First-principles data

Formula; Symmetry; Theory; Result
NaVO3; Cm; r2SCAN meta-GGA; "conventional cell volume 116.0 Å³; number of atoms in the cell 10"
Be2SnSiAs4; No. 82; r²SCAN+rVV10; "conventional cell volume 326.2 Å³; number of formula units Z 2; volume per atom 20.39 Å³"
CaFeIn4; No. 51; r2SCAN meta-GGA; conventional cell volume (12 atoms) 278.4 Å³
Ta5Mn3; No. 123; r2SCAN meta-GGA; "conventional cell volume 121.6 Å³; number of atoms in the cell 8"